CsAl2F7 (Pmma)
functional: r²SCAN+rVV10
volume of the unit cell (Z = 2): 283.6 Å³

FeCu3Al4 (P4/mmm)
functional: DFT-r2SCAN
volume of the unit cell (Z = 1): 100.7 Å³
volume per atom: 12.59 Å³